VASP (PBEsol with hybrid band edges) predicts that boron-doped silicon with a dopant concentration of 10^17.1 cm⁻³, grown at 900 °C under a hydrogen partial pressure of 10^−4 bar has a log₁₀ of the free-hole density n_h in cm⁻³ of 17.08, an acceptor ionization energy of 0.0274 eV and a supersaturation (μ − μ_sat) of -0.688 eV.

r2SCAN meta-GGA gives NiZnSb2 (P-3m1) a total magnetic moment per atom of 0.00 μB per atom.